Simulation summary

[r2SCAN] TcAl12 (space group Im-3): average Bader volume of Tc = 37.5 Å3, average Bader volume of Al = 14.3 Å3